First-principles data

Q: What does a search for hops corrected in HSE06 (with a learned potential, which alone relaxed some or all structures) give for Mo3Zn2O8 (#186) (remark: here with no correction for the supercell's size)?
A: The E_m(V_O) along the lowest-barrier path (HSE06) is 1.73 eV.